DFT results

hybrid DFT (HSE06) run on MgTiN2 (space group R-3m) finished: calculated E_g = 1.3 eV
DFT (r2SCAN) run on LaMgIr (space group Pnma) finished: electronic density of states at the Fermi level N(E_F) = 0.49 per eV per atom
DFT (r2SCAN) run on Al10Ge2O19 (space group Cmc2_1) finished: rms vibrational amplitude of aluminum along a single axis at T = 0 K = 0.043 Å, rms vibrational amplitude of germanium along a single axis at T = 0 K = 0.034 Å, rms vibrational amplitude of oxygen along a single axis at T = 0 K = 0.053 Å
HSE06 + SOC run on Ag2Al2Te3S (space group C2), holes in the valence band finished: Seebeck coefficient S at T = 600 K and doping concentration 1e+18 cm⁻³ = 579 μV/K, Seebeck coefficient S at T = 600 K and doping concentration 1e+19 cm⁻³ = 385 μV/K, Seebeck coefficient S at T = 600 K and doping concentration 1e+20 cm⁻³ = 220 μV/K, Seebeck coefficient S at T = 600 K and doping concentration 1e+21 cm⁻³ = 116 μV/K
SevenNet-0 (machine-learned potential) run on MgPbSe2 (space group P4/mmm) (remark: without LO-TO splitting) finished: highest phonon wavenumber at q = 0 (without LO–TO splitting) = 132 cm^-1
r²SCAN+rVV10 with HSE06 band edges run on V2O5 (space group Pnma), interstitial Li, in equilibrium with the phases into which the crystal would decompose (remark: further charges may be stable) finished: defect formation energy of the +1 charge state for E_F at the valence band edge = -2.43 eV, defect formation energy of the 0 charge state for E_F at the valence band edge = 0.65 eV
DFT (r2SCAN) run on Cd5ZnS3Se3 (space group P3m1), -2.25% biaxial (10-10) strain at constant perpendicular cell length finished: directional harmonic mean hole mass ⟨1/m_h*⟩⁻¹ = 0.349 mₑ, strain energy = 12.26 meV/atom, mean in-plane stress (negative in compression) = -3.197 GPa
hybrid DFT (HSE06) run on Na2Zn2O3 (space group P2_1/c), (010) slab, Na-terminated, with Zn beneath, from the bulk band edges finished: surface IP = 4.7 eV
r²SCAN+rVV10 run on SrGa2Te4 (space group Cccm), (011) slab, terminated by 2 Te, with SrGa2 beneath, from the bulk band edges finished: surface electron affinity = 4.9 eV
DFT (r2SCAN) run on BaY2PtO5 (space group P4/mbm), calculated at 600 K finished: cutoff frequency for 50% of the phonon heat transport in 100 nm grains = 89 cm^-1, cutoff frequency for 90% of the phonon heat transport in 100 nm grains = 602 cm^-1
DFT (r2SCAN) run on PtCuAu2 (space group P4/mmm) finished: unscreened Drude plasma energy = 6.87 eV, unscreened plasma energy (minimum over polarisation directions) = 6.75 eV, lowest bulk plasmon energy = 22.00 eV, −ε_1/ε_2 at 633 nm = 0.49, solar absorptivity of the opaque material = 33 %, T_vis of a 10 nm film = 27 %
DD-RSH-CAM run on CaTiTeO6 (space group P312), Al(Ti) defect finished: ε(-1/0) − E_v = 2.17 eV, E_c − ε(-1/0) = 3.84 eV
DFT (r2SCAN) run on Hf3TiN (space group C2/m) finished: 400–700 nm absorption cross section per volume of a sphere in water in the small-particle limit = 15 μm²/μm³, 700–1350 nm absorption cross section per volume of a sphere in water in the small-particle limit = 5.6 μm²/μm³
r²SCAN+U run on Ba2Cu2CoAmO7 (space group Pmm2) finished: electronic density of states at the Fermi level N(E_F) = 0.12 per eV per atom
r²SCAN shifted to the HSE06 gap run on Na2ZnO2 (space group P2_1/c) finished: photon energy hν at the 1 per micron onset of direct absorption = 3.15 eV, calculated absorption edge offset above E_g = 0.03 eV, photon energy hν at the 10 per micron onset of direct absorption = 3.75 eV, optical absorption coefficient for vertical transitions at a wavelength of 589 nm = 0.00 per μm, theoretical maximum power conversion efficiency of a 0.5 μm thick solar cell from direct absorption = 3.1 %
r²SCAN+rVV10 run on Ge2S3Br2 (space group P-1) finished: electron effective mass = 1.10 mₑ